First-principles data

Within OFR2, Mg7Pb [P-6m2] is found to have a mean atomic volume of 22.6 Å³/atom.
Within DFT-HSE06, Sr2CoTcO6 [P-1] is found to have a largest magnitude of the magnetisation integrated over one Co-centred atomic sphere of 2.64 Bohr magnetons, a largest magnitude of the magnetisation integrated over one Tc-centred atomic sphere of 0.53 Bohr magnetons and a largest magnitude of the magnetisation integrated over one O-centred atomic sphere of 0.10 Bohr magnetons.
BaZnGa2 [R-3m] was studied in DFT-r2SCAN, where its ratio of absorption cross-section to particle volume for a small sphere suspended in water at wavelengths of 400 to 700 nm equals 13 μm²/μm³ and its ratio of absorption cross-section to particle volume for a small sphere suspended in water at wavelengths of 700 to 1350 nm equals 6.8 μm²/μm³.
Na2CdSnS4 [I-4] was studied in r²SCAN+rVV10 and r²SCAN, where its strongest infrared line wavenumber equals 274 cm^-1, its integrated molar absorption coefficient of the strongest IR band equals 736 km/mol, its total infrared intensity equals 2035 km/mol and its maximum polar-mode LO frequency ωLO equals 382 cm^-1.